{"formula": "CrAlGe", "sg": "F222", "xc": "DFT (r2SCAN)", "energy above hull [meV/atom]": 152, "cohesive energy [eV/atom]": 3.65, "states at Fermi level [per eV per atom]": 0.38, "unenhanced Sommerfeld coefficient [mJ/(mol K²)]": 2.73, "density [g/cm³]": 5.79}
{"formula": "YNiSn3", "sg": "Pbcm", "xc": "DFT (r2SCAN)", "energy above hull [meV/atom]": 55, "cohesive energy [eV/atom]": 4.14, "states at Fermi level [per eV per atom]": 0.46, "unenhanced Sommerfeld coefficient [mJ/(mol K²)]": 5.40, "density [g/cm³]": 7.41, "formation energy with spin-orbit coupling [eV/atom]": -0.426}
{"formula": "In12Bi3Sb", "sg": "P4/mmm", "xc": "r2SCAN+rVV10", "energy above hull [meV/atom]": 82, "cohesive energy [eV/atom]": 2.60, "states at Fermi level [per eV per atom]": 0.48, "unenhanced Sommerfeld coefficient [mJ/(mol K²)]": 17.9, "density [g/cm³]": 8.04, "formation energy with spin-orbit coupling [eV/atom]": 0.039}
{"formula": "Ti2Ni9Ru", "sg": "P4/mmm", "xc": "DFT (r2SCAN)", "energy above hull [meV/atom]": 75, "cohesive energy [eV/atom]": 5.03, "states at Fermi level [per eV per atom]": 0.38, "unenhanced Sommerfeld coefficient [mJ/(mol K²)]": 10.9, "density [g/cm³]": 8.74}
{"formula": "ScRuZn", "sg": "Imma", "xc": "DFT (r2SCAN)", "energy above hull [meV/atom]": 51, "cohesive energy [eV/atom]": 4.36, "states at Fermi level [per eV per atom]": 0.73, "unenhanced Sommerfeld coefficient [mJ/(mol K²)]": 5.16, "density [g/cm³]": 7.26}
{"formula": "Nb5GaSi2", "sg": "I4/mcm", "xc": "DFT (r2SCAN)", "energy above hull [meV/atom]": 0.0, "cohesive energy [eV/atom]": 6.20, "states at Fermi level [per eV per atom]": 0.28, "unenhanced Sommerfeld coefficient [mJ/(mol K²)]": 5.20, "density [g/cm³]": 7.47}
{"formula": "Ca2Au5Ga4", "sg": "Fmmm", "xc": "DFT (r2SCAN)", "energy above hull [meV/atom]": 106, "cohesive energy [eV/atom]": 3.43, "states at Fermi level [per eV per atom]": 0.34, "unenhanced Sommerfeld coefficient [mJ/(mol K²)]": 8.8, "density [g/cm³]": 9.81, "formation energy with spin-orbit coupling [eV/atom]": -0.484}
{"formula": "Co (cobalt)", "sg": "Pm-3n", "xc": "PBEsol+DMFT", "electronic heat capacity coefficient γ [mJ/(mol K²)]": 22.09, "measured": "Co (P63/mmc): Sommerfeld coefficient = 4.73 mJ/(mol K²) (low-temperature specific heat)"}
{"formula": "VZn2Al", "sg": "P4/mmm", "xc": "PBEsol+DMFT", "electronic heat capacity coefficient γ [mJ/(mol K²)]": 4.236}
{"formula": "Y12Ru6In", "sg": "Im-3", "xc": "DFT (r2SCAN)", "energy above hull [meV/atom]": 65, "cohesive energy [eV/atom]": 5.02, "states at Fermi level [per eV per atom]": 0.72, "unenhanced Sommerfeld coefficient [mJ/(mol K²)]": 32.1, "density [g/cm³]": 6.18}
{"formula": "HfNbSe4", "sg": "P-3m1", "xc": "PBEsol+DMFT", "electronic heat capacity coefficient γ [mJ/(mol K²)]": 8.664}
{"formula": "RuN2", "sg": "Pnnm", "xc": "DFT (r2SCAN)", "isochoric heat capacity (50 K) [J/(mol K)]": 4.2, "isochoric heat capacity (100 K) [J/(mol K)]": 16.2, "isochoric heat capacity (200 K) [J/(mol K)]": 36.3, "isochoric heat capacity (298 K) [J/(mol K)]": 49.8, "isochoric heat capacity (600 K) [J/(mol K)]": 66.0, "isochoric heat capacity (1000 K) [J/(mol K)]": 71.4}
{"formula": "TiCu2Co2", "sg": "I4/mmm", "xc": "PBEsol+DMFT", "electronic heat capacity coefficient γ [mJ/(mol K²)]": 119.60}
{"formula": "CuSn with Pd on 2 of 10 Cu sites", "xc": "DFT (r2SCAN)", "volume change on forming from the elements [%]": -4.77, "heat of formation [eV/atom]": -0.160, "energy above competing phases [eV/atom]": -0.0025}
{"formula": "MgHf2O5", "sg": "Cmcm", "xc": "DFT (r2SCAN)", "volume at 300 K [Å³/atom]": 13.36, "density at 300 K [g/cm³]": 7.17, "static bulk modulus [GPa]": 159, "bulk modulus at 0 K [GPa]": 156, "bulk modulus at 300 K [GPa]": 155, "heat capacity at constant pressure at 300 K [J/(mol K)]": 153.6}
{"formula": "LaAgGa3", "sg": "I4mm", "xc": "DFT (r2SCAN)", "energy above hull [meV/atom]": 33, "cohesive energy [eV/atom]": 3.60, "states at Fermi level [per eV per atom]": 0.31, "unenhanced Sommerfeld coefficient [mJ/(mol K²)]": 3.70, "density [g/cm³]": 7.32}
{"formula": "LaRh2Al3", "sg": "P6/mmm", "xc": "DFT (r2SCAN)", "energy above hull [meV/atom]": 82, "cohesive energy [eV/atom]": 5.13, "states at Fermi level [per eV per atom]": 0.55, "unenhanced Sommerfeld coefficient [mJ/(mol K²)]": 7.68, "density [g/cm³]": 6.53}
{"formula": "Pb3P4", "sg": "P-43m", "xc": "DFT (r2SCAN)", "lowest optical phonon at the zone centre (negative if imaginary) [cm⁻¹]": 51.01, "mean linear thermal expansion coefficient at 300 K [10⁻⁶/K]": 4.496, "mean Grüneisen parameter at 300 K": 0.338, "heat capacity at constant pressure at 300 K [J/(mol K)]": 163.17, "entropy at 298.15 K [J/(mol K)]": 263.76}
{"formula": "La2FeAuN", "sg": "P4/mmm", "xc": "DFT (r2SCAN)", "energy above hull [meV/atom]": 93, "cohesive energy [eV/atom]": 5.03, "states at Fermi level [per eV per atom]": 0.54, "unenhanced Sommerfeld coefficient [mJ/(mol K²)]": 6.40, "density [g/cm³]": 8.64, "formation energy with spin-orbit coupling [eV/atom]": -0.888}
{"formula": "ordered Sn0.125Ge0.875Te", "sg": "R3m", "xc": "r2SCAN+rVV10", "volume at 300 K [Å³/atom]": 28.25, "density at 300 K [g/cm³]": 6.05, "static bulk modulus [GPa]": 34, "bulk modulus at 0 K [GPa]": 34, "bulk modulus at 300 K [GPa]": 32, "heat capacity at constant pressure at 300 K [J/(mol K)]": 49.4}
{"formula": "Fe5Al3", "sg": "Im-3m", "xc": "DFT (r2SCAN)", "energy above hull [meV/atom]": 101, "cohesive energy [eV/atom]": 4.39, "states at Fermi level [per eV per atom]": 0.78, "unenhanced Sommerfeld coefficient [mJ/(mol K²)]": 14.80, "density [g/cm³]": 5.99}
{"formula": "Rb2NiCl6", "sg": "Fm-3m", "xc": "r2SCAN+U+rVV10", "vibrational entropy (50 K) [J/(mol K)]": 48.6, "vibrational entropy (100 K) [J/(mol K)]": 126.9, "vibrational entropy (200 K) [J/(mol K)]": 246.6, "vibrational entropy (298 K) [J/(mol K)]": 328.5, "vibrational entropy (600 K) [J/(mol K)]": 479.7, "vibrational entropy (1000 K) [J/(mol K)]": 593.1}
{"formula": "CrZrV2O6", "sg": "R3", "xc": "r2SCAN, quasi-harmonic to first order, at constant pressure, with the electrons' part, if any", "heat capacity at constant pressure at 300 K by r2SCAN [J/(mol K)]": 190}
{"formula": "MgPd4Sn3", "sg": "I4/mmm", "xc": "DFT (r2SCAN)", "energy above hull [meV/atom]": 93, "cohesive energy [eV/atom]": 3.98, "states at Fermi level [per eV per atom]": 0.34, "unenhanced Sommerfeld coefficient [mJ/(mol K²)]": 6.32, "density [g/cm³]": 9.52, "formation energy with spin-orbit coupling [eV/atom]": -0.483}